DFT results

Q: What does r2SCAN+rVV10 give for the (310) surface of Tl3In5Se8 in P422?
A: The surface energy σ is 0.4 J m-2.

Task: estimate the DFT-r2SCAN result for Sc2W3Ge4 in P21/c, No. 14.
Answer: plasma frequency ωp 1.98 eV, rms band velocity at the Fermi level 2.74 ×10⁵ m/s, ρλ 37.9 ×10⁻¹⁶ Ω m², lowest Drude plasma frequency 1.70 eV, largest principal value of ωp 2.19 eV and ρ0λ along the best axis 32.0 ×10⁻¹⁶ Ω m²

Task: estimate the r2SCAN+rVV10 result for Cmc21 Bi2SiO5(100) on I-4 Cu2ZnSnS4(100).
Answer: separation work 1.11 J m-2, shortest nearest-neighbour distance across the interface 1.99 angstrom and interfacial dipole energy 0.132 eV

Q: What does r2SCAN+rVV10 give for C23H22O5 in P1, No. 1?
A: The E_hull is 186 meV/atom, the cohesion energy is 5.07 eV per atom and the D_calc is 1.43 g/cm^3.

Q: What does DFT-r2SCAN give for BaCa2LaIn4 in R-3m?
A: The 5s-projected electron count per In site in the occupied bands is 1.5, the occupied In 5s band center relative to the Fermi level is -5.29 eV, the 5p-projected electron count per In site in the occupied bands is 2.5 and the occupied In 5p band center relative to the Fermi level is -1.46 eV.

Task: estimate the DFT-r2SCAN result for CsCl-type PdCu.
Answer: pressure coefficient of the highest-frequency mode 2.8 cm-1/GPa, Grüneisen constant of the highest-frequency vibration 2.28, lowest mode gamma of vibrations at 50 cm-1 or higher 2.28 and K0 173 GPa

Task: estimate the DFT-r2SCAN result for SrMgSn(PO4)2 in P-1, No. 2.
Answer: 5s-projected electron count per Sn site in the occupied bands 1.6, centroid of the occupied Sn 5s PDOS (E_VBM = 0) -3.61 eV, 5p-projected electron count per Sn site in the occupied bands 1.2, centroid of the occupied Sn 5p PDOS (E_VBM = 0) -3.25 eV, 3p-projected electron count per P site in the occupied bands 1.0 and centroid of the occupied P 3p PDOS (E_VBM = 0) -5.67 eV

Q: What does DFT-r2SCAN give for Y5RuIn4 in P4/mmm, No. 123?
A: The largest local spin moment inside an integration sphere is 0.17 μB.

Q: What does DFT-r2SCAN give for VFeZn2 in I4/mmm, No. 139?
A: The average spin moment ms per V site including the moments it induces is 1.48 μB and the average spin moment ms per Fe site including the moments it induces is 2.42 μB.

Q: What does r2SCAN+rVV10 with HSE06 band edges give for the Au(100)/single-layer GaSe contact (remark: this method failed a lab check: a barrier's change between two contacts, against spectra)?
A: The n-type SBH is 0.979 eV and the p-type SBH is 2.009 eV.

Task: estimate the DSH result for cesium lead bromide in R-3c, No. 167.
Answer: calculated largest gap near EF 3.198 eV and calculated HOMO-LUMO energy gap ΔEHL 3.198 eV

Task: estimate the r2SCAN with HSE06 band edges result for Y on Ca's site in CaCrO4 in I41/amd (remark: further charges may be stable; Its formation energy is below zero at every Fermi level, so either the crystal takes up this defect in bulk, or a competing phase that would limit it isn't listed).
Answer: (0/+1) donor level above the valence band 2.57 eV and (0/+1) donor level below the conduction band 1.13 eV